## FrGaGe (space group P-6m2)
r2SCAN meta-GGA results
reflectance (λ = 450 nm): 36 %
reflectance (λ = 550 nm): 29 %
reflectance (λ = 633 nm): 29 %
reflectance (λ = 650 nm): 29 %

## PrTe2Se (space group Cmcm)
r²SCAN+rVV10 results
reflectance (λ = 450 nm): 39 %
reflectance (λ = 550 nm): 52 %
reflectance (λ = 633 nm): 68 %
reflectance (λ = 650 nm): 68 %